Task: estimate the vdW-DF2 result for stibnite antimony trisulfide in Pnma, orthorhombic.
Answer: conventional cell volume (20 atoms) 573.8 Å³

Task: estimate the r2SCAN+U result for Ru7Ba2O18 in P-1, triclinic.
Answer: unit-cell volume (27 atoms) 328.1 Å³ and volume per atom 12.15 Å³

Task: estimate the r²SCAN result for InAuPd2 in P4/mmm, tetragonal.
Answer: unit cell volume (Z = 1) 66.45 Å³

Q: What does PBE give for titanium trichloride in P-1, triclinic?
A: The unit cell volume is 219.4 Å³ and the number of formula units Z is 2.

Task: estimate the HSE06 result for TcBa2O4 in Pbam, orthorhombic.
Answer: cell volume 224.1 Å³ and number of atoms in the cell 14

Task: estimate the LDA result for MgIn2SiO6 in I4/m.
Answer: conventional cell volume 194.7 Å³ and number of atoms in the cell 20

Task: estimate the r²SCAN result for La4Mg3In in R-3m.
Answer: cell volume (hexagonal axes) 750.0 Å³, number of formula units Z 3 and volume per atom 31.25 Å³

Q: What does MS1 give for fluorite TiO2 in Fm-3m?
A: The conventional cell volume (12 atoms) is 112.1 Å³.

Task: estimate the MS2 result for ScInN2 in P-4m2, tetragonal.
Answer: cell volume V 59.97 Å³, number of atoms in the cell 4 and volume per atom 14.99 Å³

Q: What does r2SCAN+U give for RhCuO2 in P63/mmc, hexagonal?
A: The unit cell volume (Z = 2) is 93.84 Å³ and the volume per atom is 11.73 Å³.

Task: estimate the SevenNet-0 (machine-learned potential) result for Fe3GeO4 in I-42m (remark: not the ground state).
Answer: cell volume (Z = 2) 212.5 Å³

Task: estimate the r²SCAN result for Ir3PuB2 in P6/mmm, hexagonal.
Answer: volume of the unit cell 80.82 Å³ and number of formula units Z 1

Q: What does PBEsol give for ZnCdMg2SeS3 in Pm, monoclinic?
A: The unit cell volume (8 atoms) is 184.2 Å³.

Task: estimate the PBEsol result for Al5Cu2Ag2Ni in Cm, monoclinic.
Answer: cell volume 294.1 Å³, number of atoms in the cell 20 and volume per atom 14.71 Å³

Task: estimate the HSE06 result for AlNi2Mg in P63/mmc, hexagonal.
Answer: cell volume V 110.8 Å³ and number of formula units Z 2

Task: estimate the r²SCAN result for Fe2NbV3 in P4/mmm, tetragonal (remark: doubtful).
Answer: unit cell volume (6 atoms) 83.14 Å³

Task: estimate the PET-OMAD-S (machine-learned potential) result for AlIn2AsSb2 in Imm2, orthorhombic.
Answer: cell volume 363.3 Å³ and number of formula units Z 2

Task: estimate the r²SCAN result for Rh2TaB4 in Immm, orthorhombic.
Answer: unit cell volume (14 atoms) 132.4 Å³ and volume per atom 9.459 Å³

Task: estimate the r²SCAN result for Ba2MgO3 in C2/c.
Answer: unit cell volume 849.1 Å³ and number of atoms in the cell 48

Task: estimate the rev-vdW-DF2 result for CuBiH4 in Cmmm.
Answer: unit cell volume (Z = 2) 136.4 Å³ and volume per atom 11.37 Å³

Task: estimate the r²SCAN result for Pd2LaAs2 in Fmmm, orthorhombic.
Answer: cell volume V (20 atoms) 391.4 Å³

Q: What does MACE-MPA-0 (machine-learned potential) give for ZnCdMgO3 in Imm2, orthorhombic?
A: The cell volume is 164.5 Å³, the number of atoms in the cell is 12 and the volume per atom is 13.71 Å³.

Q: What does r2SCAN+rVV10 give for NaH2P3O6F6 in Cmc21, orthorhombic?
A: The volume of the unit cell is 1037 Å³, the number of formula units Z is 4 and the volume per atom is 14.40 Å³.

Q: What does r²SCAN give for Sn4Zr8CN3 in P-3m1, trigonal?
A: The cell volume is 280.0 Å³ and the number of atoms in the cell is 16.

Q: What does r²SCAN give for Os2LaSi2 in I4/mmm, tetragonal?
A: The unit cell volume (10 atoms) is 179.6 Å³.

Q: What does PET-OMAD-S (machine-learned potential) give for In2Au3Pd3 in Pmmm, orthorhombic?
A: The cell volume V (8 atoms) is 132.4 Å³ and the volume per atom is 16.56 Å³.

Q: What does r2SCAN+U give for Cr2Al3Y3O12 in Ia-3d, cubic?
A: The volume of the unit cell (Z = 8) is 1789 Å³.

Q: What does PET-OMAD-S (machine-learned potential) give for HfGeSe in P4/nmm?
A: The unit cell volume is 109.9 Å³, the number of atoms in the cell is 6 and the volume per atom is 18.32 Å³.

Q: What does r2SCAN+rVV10 give for PaLi3Se4 in I-43m, cubic?
A: The unit cell volume (Z = 8) is 1396 Å³ and the volume per atom is 21.82 Å³.

Q: What does PBE+U give for KCr2Ir2O8 in C2/m?
A: The unit cell volume (26 atoms) is 324.0 Å³.

Q: What does AM05 give for potassium peroxide in P-6m2, hexagonal?
A: The volume of the unit cell (4 atoms) is 75.57 Å³ and the volume per atom is 18.89 Å³.

Q: What does r2SCAN+rVV10 give for A15 tungsten?
A: The volume of the conventional unit cell (8 atoms) is 126.9 Å³.